DFT results

HSE06+BSE gives YbNaCs₂I₆ in Fm3̄m a binding energy of the lowest zero-momentum exciton of 1.033 eV and a refractive index at λ = 589 nm from the Bethe–Salpeter equation of 2.146.
r2SCAN gives ordered Mg₀.₄Zn₀.₆ in Cmce (remark: metallic, and in good metals electrons carry most of the heat) a B/G ratio of 1.63, a speed of sound (longitudinal) of 4.99 km s⁻¹, a shear-wave speed cs of 2.90 km s⁻¹, a vm of 3.22 km s⁻¹, a Debye temperature of 369 K and a lower limit of lattice thermal conductivity of 0.89 W/mK.
r²SCAN with HSE06 band edges predicts that the TiGe₂/H-terminated diamond (001) contact (remark: this method failed its lab check) has a φBn of 4.93 eV and a φBp of 0.36 eV.
r²SCAN + spin-orbit coupling predicts that AlCoFe₇Nb₃ in P3m1 has an orbital contribution to the Co magnetic moment with spins oriented along the c axis of 0.069 μ_B and an orbital magnetic moment of cobalt with spins along the a axis of 0.063 μ_B.
r2SCAN predicts that Ni₃Ta in Pm3̄m has an electronic density of states near the Fermi level (within about 0.2 eV) of 1.870 states/eV per atom and an average electron speed at the Fermi level of 1.406 10⁵ m/s.
r²SCAN with HSE06 band edges predicts that an Al-on-Ti substitution in ilmenite magnesium metatitanate has an E(0/−1) - E_VBM of 1.51 eV and an E_CBM - E(0/−1) of 3.80 eV.
r2SCAN gives Sn₂Cu in I4/mcm a mean atoms-in-molecules (AIM) charge on Cu of -0.18 e and a mean atoms-in-molecules (AIM) charge on Sn of 0.09 e.
r²SCAN+rVV10 predicts that C₁₅H₅BBr₆F₂N₂ in C2/c has a Vzz(B) of 0.06 ×10²¹ V/m², a η of the EFG at B of 0.84, a B NQCC (absolute value) of 0.059 MHz, a highest nuclear quadrupole resonance frequency of boron of 0.033 MHz, a Vzz(N) of 4.73 ×10²¹ V/m² and a η of the EFG at N of 0.60.
r2SCAN predicts that InPd₆Sr₂Sb in C2/m has a mean Sr Bader volume of 20.2 Å3, a mean Pd Bader volume of 23.4 Å3, a mean In Bader volume of 21.7 Å3 and a mean Sb Bader volume of 24.7 Å3.
r²SCAN+rVV10 predicts that C₁₆H₄N₄Cl₄ in P1̄ has a C24 of 19.8 GPa, a C25 of 8.5 GPa, a C26 of 9.2 GPa, a C34 of 7.9 GPa, a C35 of 0.4 GPa and a C36 of 2.5 GPa.
r2SCAN gives Ni₄V₄NbP₄ in I4/m a mean Nb Bader volume of 14.3 Å3, a mean V Bader volume of 10.0 Å3, a mean Ni Bader volume of 10.6 Å3 and a mean P Bader volume of 15.1 Å3.
BEEF-vdW gives InYSe₃ in R3c a volume per atom of 28.6 Å3/atom.
r²SCAN+rVV10 shifted to the HSE06 gap gives C₁₄H₁₁BrO₂S in P2₁ a static refractive index n(0) of 1.99, an ion-clamped dielectric constant of 3.94, an index of refraction at 589 nm of 2.18, a static electronic birefringence of 0.636, an optical birefringence at 589 nm of 0.971 and a direct absorption onset at α = 1 μm⁻¹ of 2.85 eV.
r²SCAN+rVV10 gives NH4AgMoS4 in I-4 a ΔE(VB1–VB2) of 0.04 eV.
r2SCAN predicts that Nb3W2 in R-3m has a softest optical mode frequency at q = 0 (negative if unstable) of 144.1 1/cm.
r2SCAN gives ZnMoN2 in P63mc a net magnetic moment μ of 0.00 μB per atom.